We ran r2SCAN with HSE06 band edges on a Li monovacancy (V(Li)) in LiTiF5 (space group C2/c, monoclinic) (optimal growth conditions for forming the defect) (remark: further charges may be stable) and found that its defect formation energy at the valence band maximum (q = +1) is 0.67 eV, its defect formation energy at the valence band maximum (q = 0) is 2.24 eV and its defect formation energy at the valence band maximum (q = -1) is 3.67 eV.

We ran r2SCAN with HSE06 band edges on Fe on Zn's site in CdZnSi2P4 (space group I-4) (in the growth that favours it most) and found that its defect formation energy at the valence band maximum (q = +2) is 1.03 eV, its defect formation energy at the valence band maximum (q = +1) is 0.34 eV, its defect formation energy at the valence band maximum (q = 0) is 0.77 eV, its defect formation energy at the valence band maximum (q = -1) is 2.22 eV and its defect formation energy at the valence band maximum (q = -2) is 4.95 eV.

We ran r2SCAN with HSE06 band edges on a substitutional O impurity at the N site (O(N)) in pyrite-type GeN2 (in equilibrium with the host's decomposition products) and found that its defect formation energy at the valence band maximum (q = +1) is 0.65 eV, its defect formation energy at the valence band maximum (q = 0) is 1.66 eV and its defect formation energy at the valence band maximum (q = -1) is 2.99 eV.

When a substitutional Mg impurity at the Ca site (Mg(Ca)) in anhydrite II (anhydrous calcium sulfate) (optimal growth conditions for forming the defect) is calculated with r2SCAN with HSE06 band edges, the defect formation energy at the valence band maximum (q = 0) is 0.73 eV, the defect formation energy at the valence band maximum (q = -1) is 7.89 eV and the defect formation energy at the valence band maximum (q = -2) is 13.29 eV.

When N on S's site in Cu2B2SeS3 (space group C2) (site 2b at 0 0.72 0.5, in the growth that favours it most) is calculated with r2SCAN with HSE06 band edges, the defect formation energy at the valence band maximum (q = 0) is 3.26 eV and the defect formation energy at the valence band maximum (q = -1) is 3.35 eV.

We ran r2SCAN with HSE06 band edges on C on N's site in Hf3O3N2 (space group Cm) (site 2a at 0.56 0 0.36, in the growth that favours it most) (remark: further charges may be stable) and found that its defect formation energy at the valence band maximum (q = +1) is 2.07 eV, its defect formation energy at the valence band maximum (q = 0) is 3.15 eV and its defect formation energy at the valence band maximum (q = -1) is 4.67 eV.

We ran r2SCAN with HSE06 band edges on a substitutional Er impurity at the Si site (Er(Si)) in zincblende Ge0.5Si0.5 (optimal growth conditions for forming the defect) and found that its defect formation energy at the valence band maximum (q = 0) is 3.59 eV and its defect formation energy at the valence band maximum (q = -1) is 4.14 eV.

We ran r2SCAN+rVV10 with HSE06 band edges on a substitutional Al impurity at the Sn site (Al(Sn)) in Ag2SnTeSe2 (space group Cmc2_1, orthorhombic) (optimal growth conditions for forming the defect) and found that its defect formation energy at the valence band maximum (q = 0) is 0.76 eV and its defect formation energy at the valence band maximum (q = -1) is 0.83 eV.

We ran r2SCAN+rVV10 with HSE06 band edges on a substitutional N impurity at the S site (N(S)) in AgInSeS (space group Cc, monoclinic) (optimal growth conditions for forming the defect) and found that its defect formation energy at the valence band maximum (q = +1) is 4.27 eV, its defect formation energy at the valence band maximum (q = 0) is 3.53 eV and its defect formation energy at the valence band maximum (q = -1) is 4.07 eV.

When Tm on La's site in H-LaBO3 (space group P21/m) (in the growth that favours it most) is calculated with r2SCAN with HSE06 band edges (remark: further charges may be stable), the defect formation energy at the valence band maximum (q = -2) is 11.95 eV.

When a substitutional As impurity at the Si site (As(Si)) in dibarium trisilicate (Ba2Si3O8) (space group P2_1, monoclinic) (at (0.15, 0.02, 0.39) on Wyckoff site 2a, growth optimized to form this defect) is calculated with r2SCAN with HSE06 band edges, the defect formation energy at the valence band maximum (q = +1) is -1.97 eV, the defect formation energy at the valence band maximum (q = 0) is 2.08 eV and the defect formation energy at the valence band maximum (q = -1) is 5.21 eV.

We ran r2SCAN with HSE06 band edges on B vacancy in CsBaB3O6 (space group P321) (site 6g at 0.2 0.58 0.71, in the growth that favours it most) and found that its defect formation energy at the valence band maximum (q = +1) is 1.64 eV, its defect formation energy at the valence band maximum (q = 0) is 3.61 eV, its defect formation energy at the valence band maximum (q = -1) is 6.19 eV, its defect formation energy at the valence band maximum (q = -2) is 9.61 eV and its defect formation energy at the valence band maximum (q = -3) is 14.04 eV.

When a substitutional Ni impurity at the Ga site (Ni(Ga)) in Ga2GeTe (space group I-42d, tetragonal) (optimal growth conditions for forming the defect) is calculated with r2SCAN+rVV10 with HSE06 band edges, the defect formation energy at the valence band maximum (q = 0) is 2.51 eV, the defect formation energy at the valence band maximum (q = -1) is 2.71 eV, the defect formation energy at the valence band maximum (q = -2) is 3.51 eV and the defect formation energy at the valence band maximum (q = -3) is 4.82 eV.

When a substitutional N impurity at the S site (N(S)) in CdZn4Te4S (space group Imm2, orthorhombic) (optimal growth conditions for forming the defect) is calculated with r2SCAN+rVV10 with HSE06 band edges, the defect formation energy at the valence band maximum (q = 0) is 2.34 eV and the defect formation energy at the valence band maximum (q = -1) is 2.39 eV.

When a Sb monovacancy (V(Sb)) in wurtzite indium monoantimonide (optimal growth conditions for forming the defect) is calculated with r2SCAN+rVV10 with HSE06 band edges, the defect formation energy at the valence band maximum (q = +3) is 2.71 eV, the defect formation energy at the valence band maximum (q = +2) is 2.68 eV, the defect formation energy at the valence band maximum (q = +1) is 1.97 eV, the defect formation energy at the valence band maximum (q = -1) is 2.37 eV, the defect formation energy at the valence band maximum (q = -2) is 3.11 eV and the defect formation energy at the valence band maximum (q = -3) is 3.50 eV.

When Ge on Si's site in GeSiS3 (space group P21/c) (in the growth that favours it most) is calculated with r2SCAN+rVV10 with HSE06 band edges, the defect formation energy at the valence band maximum (q = 0) is 0.03 eV, the defect formation energy at the valence band maximum (q = -1) is 2.59 eV and the defect formation energy at the valence band maximum (q = -2) is 4.01 eV.

When H at an interstitial site (H(i)) in alpha-NaFeO2-type SrHfN2 (optimal growth conditions for forming the defect) is calculated with r2SCAN with HSE06 band edges, the defect formation energy at the valence band maximum (q = +1) is 0.01 eV, the defect formation energy at the valence band maximum (q = 0) is 1.20 eV and the defect formation energy at the valence band maximum (q = -1) is 3.00 eV.

When Sn on the Zn site (Sn(Zn)) in inverse spinel dizinc stannate (space group Imma, orthorhombic) (Wyckoff position 4c at (0.25, 0.25, 0.25), growth conditions giving the defect its lowest formation energy) is calculated with r2SCAN with HSE06 band edges (remark: further charges may be stable), the defect formation energy at the valence band maximum (q = +2) is -4.22 eV and the defect formation energy at the valence band maximum (q = +1) is -1.51 eV.

When a native Bi interstitial (Bi(i)) in Bi2Si3O9 (space group P6_3/m, hexagonal) (optimal growth conditions for forming the defect) is calculated with r2SCAN with HSE06 band edges (remark: further charges may be stable), the defect formation energy at the valence band maximum (q = -3) is 19.17 eV.

When Ba vacancy in Ba2TiO4 (space group P21/c) (site 4e at 0.31 0.16 0.07, in the growth that favours it most) is calculated with r2SCAN with HSE06 band edges (remark: further charges may be stable), the defect formation energy at the valence band maximum (q = 0) is 3.96 eV, the defect formation energy at the valence band maximum (q = -1) is 4.57 eV and the defect formation energy at the valence band maximum (q = -2) is 5.96 eV.

When Cd vacancy in chalcopyrite CdGeAs2 (space group I-42d) (in the growth that favours it most) is calculated with r2SCAN+rVV10 with HSE06 band edges, the defect formation energy at the valence band maximum (q = 0) is 1.91 eV, the defect formation energy at the valence band maximum (q = -1) is 1.93 eV and the defect formation energy at the valence band maximum (q = -2) is 1.98 eV.

We ran r2SCAN+rVV10 with HSE06 band edges on H at an interstitial site (H(i)) in BaGaAlTe4 (space group P4/nbm, tetragonal) (optimal growth conditions for forming the defect) and found that its defect formation energy at the valence band maximum (q = +1) is 0.88 eV and its defect formation energy at the valence band maximum (q = -1) is 3.68 eV.

We ran r2SCAN with HSE06 band edges on a native Si interstitial (Si(i)) in CaSi2O5 (space group P-1, triclinic) (optimal growth conditions for forming the defect) and found that its defect formation energy at the valence band maximum (q = -2) is 17.72 eV.

We ran r2SCAN with HSE06 band edges on a substitutional Nd impurity at the Sr site (Nd(Sr)) in strontium tin oxide (SrSnO3) (space group Cmcm, orthorhombic) (optimal growth conditions for forming the defect) and found that its defect formation energy at the valence band maximum (q = +1) is -2.74 eV and its defect formation energy at the valence band maximum (q = 0) is 1.36 eV.

When a substitutional I impurity at the Se site (I(Se)) in Sr2Ge2Se5 (space group P2_1/c, monoclinic) (4e position (0.32, 0.51, 0.29), grown under conditions most conducive to this defect) is calculated with r2SCAN+rVV10 with HSE06 band edges (remark: further charges may be stable), the defect formation energy at the valence band maximum (q = +1) is -0.44 eV and the defect formation energy at the valence band maximum (q = -1) is 3.53 eV.

We ran r2SCAN+rVV10 with HSE06 band edges on F on O's site in C11H13ClN2O2 (space group P21) (site 2a at 0.41 0.21 0.93, in equilibrium with the phases into which the crystal would decompose) and found that its defect formation energy at the valence band maximum (q = +1) is 1.54 eV, its defect formation energy at the valence band maximum (q = 0) is 2.73 eV and its defect formation energy at the valence band maximum (q = -1) is 6.07 eV.

When a substitutional Li impurity at the Ca site (Li(Ca)) in tetragonal garnet calcium metagermanate (Wyckoff position 8c at (0, 0, 0), growth conditions giving the defect its lowest formation energy) is calculated with r2SCAN with HSE06 band edges, the defect formation energy at the valence band maximum (q = +3) is 0.32 eV, the defect formation energy at the valence band maximum (q = +2) is 0.81 eV, the defect formation energy at the valence band maximum (q = 0) is 1.80 eV and the defect formation energy at the valence band maximum (q = -1) is 3.33 eV.

When a substitutional N impurity at the Se site (N(Se)) in Cu2HgSiSe2S2 (space group Fmm2, orthorhombic) (optimal growth conditions for forming the defect) is calculated with r2SCAN with HSE06 band edges (remark: further charges may be stable), the defect formation energy at the valence band maximum (q = 0) is 3.17 eV and the defect formation energy at the valence band maximum (q = -1) is 3.62 eV.

When a native Ba interstitial (Ba(i)) in Ba2TiS4 (space group P2_1/m, monoclinic) (optimal growth conditions for forming the defect) is calculated with r2SCAN+rVV10 with HSE06 band edges (remark: further charges may be stable), the defect formation energy at the valence band maximum (q = +2) is -0.69 eV and the defect formation energy at the valence band maximum (q = +1) is 1.76 eV.

When an O monovacancy (V(O)) in high-pressure clinoenstatite (magnesium metasilicate) (space group C2/c, monoclinic) (8f site at (0.12, 0.27, 0.13), most favorable growth conditions for the defect) is calculated with r2SCAN with HSE06 band edges (remark: further charges may be stable), the defect formation energy at the valence band maximum (q = +2) is -4.27 eV, the defect formation energy at the valence band maximum (q = +1) is -1.31 eV and the defect formation energy at the valence band maximum (q = 0) is 1.55 eV.

We ran r2SCAN with HSE06 band edges on a Ba monovacancy (V(Ba)) in Ba2BN2F (space group Pnma, orthorhombic) (Wyckoff position 4c at (0.18, 0.25, 0.51), growth conditions giving the defect its lowest formation energy) and found that its defect formation energy at the valence band maximum (q = +1) is 5.15 eV, its defect formation energy at the valence band maximum (q = -1) is 5.58 eV and its defect formation energy at the valence band maximum (q = -2) is 6.71 eV.

When a substitutional Si impurity at the Al site (Si(Al)) in ZnInAlO4 (space group Cmcm, orthorhombic) (optimal growth conditions for forming the defect) is calculated with r2SCAN with HSE06 band edges, the defect formation energy at the valence band maximum (q = +1) is -2.91 eV.